formula & space group & theory & magnetic moment per formula unit [μB] \\
\hline
tetragonal Cu$_6$MnS$_8$Ta & P$\bar{4}$m2 & DFT (r2SCAN) & 0.00 \\
hexagonal BeTe$_2$Ti$_6$ & P$\bar{6}$2m & DFT (r2SCAN) & 0.00 \\